First-principles data

compound	symmetry	functional	remark	result
rhombohedral potassium zinc aluminum fluoride K2Zn3AlF12	R-3m	HSE06	-	calculated E_g (one spin channel) 7.51 eV
trigonal LaZrSbO6	P-31c	r2SCAN with spin–orbit coupling	-	VB spin splitting 0.00 meV; VB spin-splitting coefficient α 0.00 eV Å; SOC-induced conduction-band spin splitting 0.00 meV; conduction-band spin-splitting constant α 0.00 eV Å
tetragonal indium tin telluride In2SnTe4	I-4	r2SCAN	-	electronic band gap at the r2SCAN level without SOC 0.47 eV
Ag2Cr2O7	C2/m	r2SCAN	-	energy offset between the first and second valence bands 0.41 eV
monoclinic intermetallic CaLa2Au8	C2/m	r2SCAN	-	ε″ (interband, 0.5 eV) 69; ε″ (interband, 0.75 eV) 54; ε″ (interband, 1 eV) 46; ε″ (interband, 1.25 eV) 30; ε″ (interband, 1.5 eV) 27; ε″ (interband, 2 eV) 13
tetragonal silver scandium selenide AgScSe2	P-42_1m	r2SCAN	-	energy offset between the first and second valence bands 0.54 eV
3R-zirconium dichloride	-	HSE06	-	calculated minimum direct band gap 2.06 eV
orthorhombic germanium diselenide (GeSe2)	Ibam	r2SCAN with spin–orbit coupling	The undoped crystal's own electrons and holes change the coefficient by 10 μV/K or more up to 10¹⁸ per cm³ at 900 K, and the second set's often at heavier doping and lower temperature too. Those values hang on the gap, and on giving electrons and holes the same relaxation time. r2SCAN usually makes a gap too narrow. HSE06 gives these bands a gap of 1.71 eV	undoped Seebeck coefficient α at 600 K (scattering rate ∝ DOS) -917 uV/K; undoped Seebeck coefficient α at 900 K (scattering rate ∝ DOS) -642 uV/K